Simulation summary

formula & space group & method & remark & result \\
\hline
Ca$_{2}$CrF$_{6}$O & Cc & PBE+U & another spin order may be lower & magnetic moment 2.0 μB per formula unit \\
Bi$_{2}$GaMn$_{2}$Rh$_{4}$ & Cmcm & r2SCAN meta-GGA & the magnetic order is undecided & total magnetic moment 9.1 μB per formula unit \\
CdCs$_{2}$F$_{6}$Pb & Fm-3m & DFT (PBE) & - & total magnetic moment 0.00 μB per formula unit \\
calcite-type BFeO$_{3}$ & R-3c & DFT (PBE) & not the ground state & magnetic moment 4.96 μB per formula unit \\
Al$_{2}$Te$_{3}$ & P3m1 & r2SCAN+rVV10 & - & total magnetic moment 0.00 μB per formula unit \\
Cu$_{3}$O$_{5}$Sr$_{2}$ & Immm & r2SCAN+U & - & net moment 0.00 μB/formula unit \\
AsEuFe$_{2}$P & I4mm & DFT (PBE) & another spin order may be lower & magnetic moment per formula unit 6.79 μB \\
VBO4 & P3121 & r2SCAN+U & - & magnetic moment 0.00 μB per formula unit \\
Ag$_{2}$Ga$_{3}$In$_{7}$S$_{16}$ & R3m & r2SCAN meta-GGA & - & net magnetic moment 0.00 μB per formula unit \\
CoGaGeNi & P2$_{1}$ & r2SCAN meta-GGA & the magnetic order is undecided & magnetic moment per formula unit 0.00 μB \\
NbTe$_{8}$V$_{3}$ & R-3m & rVV10 & another spin order may be lower & magnetic moment 3.39 μB per formula unit \\
CsIrPtTe$_{3}$ & C2/m & r2SCAN meta-GGA & - & net magnetic moment 0.00 μB per formula unit \\
La$_{2}$Mn$_{4}$O$_{11}$Sr$_{2}$ & I4/mmm & r2SCAN+U & - & net moment 0.00 μB/formula unit \\
AlGeO$_{6}$PbSr & F-43m & r2SCAN+rVV10 & the magnetic order is undecided & magnetic moment per formula unit 0.49 μB \\
MoSe$_{10}$Ta$_{4}$ & R3m & r2SCAN+rVV10 & - & magnetic moment per formula unit 2.86 μB \\
AlLiN$_{4}$W$_{2}$ & P-3m1 & r2SCAN meta-GGA & - & magnetic moment per formula unit 0.00 μB \\
H$_{2}$Ti$_{3}$ & Immm & r2SCAN meta-GGA & - & magnetic moment 0.00 μB per formula unit \\
MnO$_{4}$Rb$_{3}$ & Cmc2$_{1}$ & DFT (PBE) & - & total spin moment 0.00 μB per formula unit \\
CuFe4CrO8 & C2/m & r2SCAN+U & - & net moment m per formula unit 3.00 μB \\
HgVF6 & R-3 & r2SCAN meta-GGA & other calculations of this phase find no net moment & total magnetic moment per formula unit 1.00 μB \\
Ni4Au & R-3m & PBEsol+SOC & another spin order may be lower & magnetic moment 2.36 μB/formula unit \\
GaPtZr$_{4}$ & I422 & r2SCAN meta-GGA & - & net moment 0.00 μB/formula unit \\
RbO3 & P21/c & HSEsol & the magnetic order is undecided & magnetic moment 0.00 μB per formula unit \\
BPdRh$_{2}$Sc & Pmma & r2SCAN meta-GGA & - & magnetic moment 0.00 μB/formula unit \\
LuCo3B2 & P6/mmm & DFT (PBE) & - & total magnetic moment 0.00 μB/formula unit \\
AsNaZn & P-6m2 & r2SCAN meta-GGA & - & total magnetic moment 0.00 μB per formula unit \\
AgBa$_{2}$NaO$_{4}$ & P4/mmm & r2SCAN meta-GGA & - & total spin moment 0.00 μB/formula unit \\
rutile O$_{2}$V & P4$_{2}$/mnm & r2SCAN meta-GGA & - & magnetic moment 1.00 μB/formula unit \\
Ag$_{3}$Au$_{3}$In & P6$_{3}$/m & r2SCAN meta-GGA & - & total magnetic moment 0.00 μB per formula unit \\
N$_{3}$PTi & Pm & r2SCAN+rVV10 & - & magnetic moment per formula unit 0.00 μB \\
Ag$_{4}$CoFePd$_{6}$ & I4/mmm & PBEsol+SOC & not the ground state & magnetic moment per formula unit 6.13 μB \\
Al$_{7}$Ni$_{7}$Pt$_{2}$ & R-3m & DFT (PBE) & - & net magnetic moment 0.00 μB/formula unit \\